Crystal & Symmetry & Case & Functional & Result & experiment \\
\hline
palladium copper antimonide Pd12Cu6Sb & R-3, rhombohedral & - & r²SCAN & n(Pd 4d) per atom summed over filled states 9.4; band center ε_4d − E_F of occupied Pd states -2.65 eV; n(Cu 3d) per atom summed over filled states 9.8; band center ε_3d − E_F of occupied Cu states -2.12 eV; n(Sb 5s) per atom summed over filled states 1.5; band center ε_5s − E_F of occupied Sb states -10.54 eV & - \\
La3CuSi2 & Pnma & - & r²SCAN & total magnon bandwidth W_mag 514 meV & - \\
CsHgBiBr3Cl3 & P1 & - & AM05 & average volume per atom 40.1 Å^3/atom & - \\
SrHfO3 & Cmcm & +1.5% biaxial strain in the (010) plane & HSE06 & computed band gap 5.50 eV & unstrained SrHfO3 (cubic perovskite, Pm-3m): band gap 6.1 eV \\
Ca-Ag-Ga compound CaAgGa & P-6m2, hexagonal & - & r²SCAN & interband ε_2 at 3 eV 4.9; interband ε_2 at 5 eV 5.6 & - \\
copper nickel chromium oxide CuNi2CrO6 & P1, triclinic & - & r2SCAN+U & crystal density 5.13 g/cm3; energy above the convex hull of competing phases 37 meV atom⁻¹; total DOS at the Fermi energy 0.09 per eV per atom & - \\
CaZnOSe & Pca21 & - & r²SCAN & average volume per atom 19.8 Å^3/atom & - \\
Ag8InGa4 & C2/m & - & r²SCAN & Ag 4d contribution to N(E_F) in states per eV per Ag atom 0.063; In 5s contribution to N(E_F) in states per eV per In atom 0.15; In 5p contribution to N(E_F) in states per eV per In atom 0.33; Ga 4s contribution to N(E_F) in states per eV per Ga atom 0.14; Ga 4p contribution to N(E_F) in states per eV per Ga atom 0.45 & - \\